We ran r2SCAN+U on Cr3V(PO4)6 (P1) and found that its V_zz(V) is 0.32 ×10²¹ V/m², its vanadium electric field gradient (EFG) asymmetry parameter is 0.57, its magnitude of the V quadrupole coupling constant is 0.406 MHz and its highest V NQR frequency is 0.084 MHz.
We ran r²SCAN on YSc3Al8 (P3m1) and found that its V_zz(Y) is -0.91 ×10²¹ V/m² and its yttrium electric field gradient (EFG) asymmetry parameter is 0.00.
When lanthanum aluminum germanide (P63/mmc) is calculated with r²SCAN, the V_zz(La) is 3.57 ×10²¹ V/m², the lanthanum electric field gradient (EFG) asymmetry parameter is 0.00, the magnitude of the La quadrupole coupling constant is 17.8 MHz, the highest La NQR frequency is 3.81 MHz, the V_zz(Al) is -0.97 ×10²¹ V/m² and the aluminum electric field gradient (EFG) asymmetry parameter is 0.00.
We ran r²SCAN on Zn2PaNpO8 (C2/m) and found that its V_zz(Zn) is -8.16 ×10²¹ V/m², its zinc electric field gradient (EFG) asymmetry parameter is 0.29, its magnitude of the Zn quadrupole coupling constant is 24.1 MHz, its highest Zn NQR frequency is 7.11 MHz, its V_zz(Pa) is 68.7 ×10²¹ V/m² and its protactinium electric field gradient (EFG) asymmetry parameter is 0.28.